Formula	Symmetry	Method	Result
KNbS2	P63/mmc	r2SCAN	ε∞ 10.2; ionic dielectric constant 1.40; refraction index 3.20; birefringence 1.277; reflectance R (hν < Eg) 0.274; electronic polarizability αe 14.5 Å³ per formula unit
CdMgO2	Cm, No. 8	r2SCAN	mh* along b 0.76 mₑ; hole band mass in a direction inclined at 3° to [001] 11 mₑ
Gd3CoNi	C2/m	r2SCAN	resistivity–mean free path product along the worst axis 30.4 ×10⁻¹⁶ Ω m²; transport spin polarization Pt -3 %
Cd3HgSe4	P-43m, No. 215	phonons at Γ and the response to a field (r2SCAN+rVV10)	total (electronic + ionic) dielectric constant passed to AMSET 13.1; effective polar phonon energy 15 meV